Zr3CSe3 [P21/m] | r2SCAN | ratio of absorption cross-section to particle volume for a small sphere suspended in water at wavelengths of 400 to 700 nm 15 μm²/μm³ | ratio of absorption cross-section to particle volume for a small sphere suspended in water at wavelengths of 700 to 1350 nm 5.9 μm²/μm³
Pd5Pt2Ga3 [C2/m] | r2SCAN | ratio of absorption cross-section to particle volume for a small sphere suspended in water at wavelengths of 400 to 700 nm 17 μm²/μm³ | ratio of absorption cross-section to particle volume for a small sphere suspended in water at wavelengths of 700 to 1350 nm 4.0 μm²/μm³